First-principles data

Crystal	Space group	Method	Volume of the conventional unit cell [Å³]	Number of formula units Z	Volume per atom [Å³]
orthorhombic KTiTaO₅	Pnma	DFT-r2SCAN	450.2	4	14.07